| formula | space group | case | theory | work function [eV] |
|---|---|---|---|---|
| La3SnO2 | I4/mmm | (001) surface, ending in half a plane of La over O | DFT (r2SCAN) | 2.51 |
| Hf5Ge3 | P63/mcm | (0001) surface, outermost layer Hf3Ge3, subsurface 2 Hf | DFT (r2SCAN) | 4.12 |
| MgSc2O | R3m | (11-20) surface, 6.4 Å film | v2-sregTM | 3.23 |
| ScCsCl3 | P63/mmc | (11-20) surface, outermost layer half a layer of Cl, subsurface CsScCl | r²SCAN+rVV10 | 2.17 |
| Pt2Ni5 | C2/m | (31-1) surface | DFT (r2SCAN) | 4.96 |
| Al2Rh3Mg | P4/mmm | (100) surface, outermost layer MgAl2, subsurface 3 Rh | DFT (r2SCAN) | 2.80 |
| Ta5N6 | P63/mcm | (10-10) surface, outermost layer half a layer of TaN2, subsurface Ta2N2 | DFT (r2SCAN) | 4.28 |
| FeMn4CoN4 | Cmmm | (010) surface | DFT (r2SCAN) | 3.52 |
| Au2Th | P6/mmm | (0001) surface, outermost layer Th, subsurface 2 Au | DFT (r2SCAN) | 2.82 |
| Ni2BeAl | Fm-3m | (210) surface, no spin | DFT (r2SCAN) | 4.49 |
| Al8Rh | I4/mmm | (101) surface, film thickness 10.7 Å | DFT (PBEsol) | 4.21 |
| Ga3Co2 | P-3m1 | (01-12) surface, treated as non-magnetic | DFT-LDA | 4.91 |